Computed values

formula	symmetry	functional	result
cubic perovskite KMgH₃	-	DFT (r2SCAN)	one-dimensional rms displacement of K atoms at 0 K 0.058 angstrom; one-dimensional rms displacement of Mg atoms at 0 K 0.057 angstrom; one-dimensional rms displacement of H atoms at 0 K 0.147 angstrom
Mn3Ni5	Cmmm	DFT (r2SCAN)	one-dimensional rms displacement of Mn atoms at 0 K 0.040 angstrom; one-dimensional rms displacement of Ni atoms at 0 K 0.039 angstrom
hexagonal La₃NiGaS₇ (lanthanum nickel gallium sulfide)	P6₃	DFT (r2SCAN)	one-dimensional rms displacement of La atoms at 0 K 0.038 angstrom; one-dimensional rms displacement of Ni atoms at 0 K 0.048 angstrom; one-dimensional rms displacement of Ga atoms at 0 K 0.043 angstrom; one-dimensional rms displacement of S atoms at 0 K 0.053 angstrom
orthorhombic YCuO₃ (yttrium copper oxide)	Pbcm	DFT (r2SCAN)	one-dimensional rms displacement of Y atoms at 0 K 0.035 angstrom; one-dimensional rms displacement of Cu atoms at 0 K 0.036 angstrom; one-dimensional rms displacement of O atoms at 0 K 0.054 angstrom
triclinic Ag₂VO₂(AsO₄)	P1̄	DFT (r2SCAN)	one-dimensional rms displacement of Ag atoms at 0 K 0.057 angstrom; one-dimensional rms displacement of V atoms at 0 K 0.041 angstrom; one-dimensional rms displacement of As atoms at 0 K 0.036 angstrom; one-dimensional rms displacement of O atoms at 0 K 0.062 angstrom
orthorhombic Cu₄O(PO₄)₂	Pnma	DFT (r2SCAN)	one-dimensional rms displacement of Cu atoms at 0 K 0.044 angstrom; one-dimensional rms displacement of P atoms at 0 K 0.040 angstrom; one-dimensional rms displacement of O atoms at 0 K 0.058 angstrom
cubic Sr₂CoTaO₆ (strontium cobalt tantalum oxide)	Fm3̄m	r2SCAN+U	one-dimensional rms displacement of Sr atoms at 0 K 0.039 angstrom; one-dimensional rms displacement of Co atoms at 0 K 0.032 angstrom; one-dimensional rms displacement of Ta atoms at 0 K 0.025 angstrom; one-dimensional rms displacement of O atoms at 0 K 0.057 angstrom
rhombohedral Ba₂MnTiO₆ (barium manganese titanium oxide)	R3̄m	r2SCAN+U	one-dimensional rms displacement of Ba atoms at 0 K 0.035 angstrom; one-dimensional rms displacement of Mn atoms at 0 K 0.035 angstrom; one-dimensional rms displacement of Ti atoms at 0 K 0.038 angstrom; one-dimensional rms displacement of O atoms at 0 K 0.056 angstrom
monoclinic Rb₂Hg₂PdCl₈ (rubidium mercury palladium chloride)	C2/m	r2SCAN+rVV10	one-dimensional rms displacement of Rb atoms at 0 K 0.056 angstrom; one-dimensional rms displacement of Hg atoms at 0 K 0.047 angstrom; one-dimensional rms displacement of Pd atoms at 0 K 0.043 angstrom; one-dimensional rms displacement of Cl atoms at 0 K 0.065 angstrom
hexagonal BaMo₃Se₃ (barium molybdenum selenide)	P6₃/m	DFT (r2SCAN)	one-dimensional rms displacement of Ba atoms at 0 K 0.042 angstrom; one-dimensional rms displacement of Mo atoms at 0 K 0.032 angstrom; one-dimensional rms displacement of Se atoms at 0 K 0.042 angstrom
zinc-blende CoO	F4̄3m	r2SCAN+U	one-dimensional rms displacement of Co atoms at 0 K 0.044 angstrom; one-dimensional rms displacement of O atoms at 0 K 0.055 angstrom
cubic Mg-Ni-Ga compound Mg₃Ni₂Ga	Fd3̄m	DFT (r2SCAN)	one-dimensional rms displacement of Mg atoms at 0 K 0.057 angstrom; one-dimensional rms displacement of Ni atoms at 0 K 0.044 angstrom; one-dimensional rms displacement of Ga atoms at 0 K 0.041 angstrom
tetragonal SrHBr	P4/nmm	DFT (r2SCAN)	one-dimensional rms displacement of Sr atoms at 0 K 0.045 angstrom; one-dimensional rms displacement of H atoms at 0 K 0.143 angstrom; one-dimensional rms displacement of Br atoms at 0 K 0.049 angstrom
HgP2	R3m	r2SCAN+rVV10	one-dimensional rms displacement of Hg atoms at 0 K 0.054 angstrom; one-dimensional rms displacement of P atoms at 0 K 0.054 angstrom
Hf3Cu4Ge2	P-62m	DFT (r2SCAN)	one-dimensional rms displacement of Hf atoms at 0 K 0.030 angstrom; one-dimensional rms displacement of Cu atoms at 0 K 0.042 angstrom; one-dimensional rms displacement of Ge atoms at 0 K 0.036 angstrom
rhombohedral NaSr₃RuO₆ (sodium strontium ruthenium oxide)	R3̄c	DFT (r2SCAN)	one-dimensional rms displacement of Na atoms at 0 K 0.059 angstrom; one-dimensional rms displacement of Sr atoms at 0 K 0.039 angstrom; one-dimensional rms displacement of Ru atoms at 0 K 0.030 angstrom; one-dimensional rms displacement of O atoms at 0 K 0.057 angstrom
orthorhombic Ba₂InTiS₅ (barium indium titanium sulfide)	Cmc2₁	r2SCAN+rVV10	one-dimensional rms displacement of Ba atoms at 0 K 0.039 angstrom; one-dimensional rms displacement of In atoms at 0 K 0.041 angstrom; one-dimensional rms displacement of Ti atoms at 0 K 0.047 angstrom; one-dimensional rms displacement of S atoms at 0 K 0.054 angstrom
La2Rh3Sn5	Ibam	DFT (r2SCAN)	one-dimensional rms displacement of La atoms at 0 K 0.038 angstrom; one-dimensional rms displacement of Rh atoms at 0 K 0.039 angstrom; one-dimensional rms displacement of Sn atoms at 0 K 0.037 angstrom
tetragonal Mn₂VF₆ (manganese vanadium fluoride)	P4₂/mnm	r2SCAN+U	one-dimensional rms displacement of Mn atoms at 0 K 0.045 angstrom; one-dimensional rms displacement of V atoms at 0 K 0.042 angstrom; one-dimensional rms displacement of F atoms at 0 K 0.066 angstrom
cubic Y₂Rh₆BC	Fm3̄m	DFT (r2SCAN)	one-dimensional rms displacement of Y atoms at 0 K 0.037 angstrom; one-dimensional rms displacement of Rh atoms at 0 K 0.035 angstrom; one-dimensional rms displacement of B atoms at 0 K 0.058 angstrom; one-dimensional rms displacement of C atoms at 0 K 0.057 angstrom
tetragonal BiNiSbO₆	P4₂nm	r2SCAN+U	one-dimensional rms displacement of Bi atoms at 0 K 0.026 angstrom; one-dimensional rms displacement of Ni atoms at 0 K 0.038 angstrom; one-dimensional rms displacement of Sb atoms at 0 K 0.028 angstrom; one-dimensional rms displacement of O atoms at 0 K 0.055 angstrom
triclinic Ba₅Ti₂N₆ (barium titanium nitride)	P1̄	DFT (r2SCAN)	one-dimensional rms displacement of Ba atoms at 0 K 0.039 angstrom; one-dimensional rms displacement of Ti atoms at 0 K 0.039 angstrom; one-dimensional rms displacement of N atoms at 0 K 0.067 angstrom
vacancy-ordered double perovskite Rb2PdCl6	Fm-3m	r2SCAN+rVV10	one-dimensional rms displacement of Rb atoms at 0 K 0.055 angstrom; one-dimensional rms displacement of Pd atoms at 0 K 0.039 angstrom; one-dimensional rms displacement of Cl atoms at 0 K 0.062 angstrom
triclinic Li₈TaO₆ (lithium tantalum oxide)	P1̄	DFT (r2SCAN)	one-dimensional rms displacement of Li atoms at 0 K 0.081 angstrom; one-dimensional rms displacement of Ta atoms at 0 K 0.028 angstrom; one-dimensional rms displacement of O atoms at 0 K 0.056 angstrom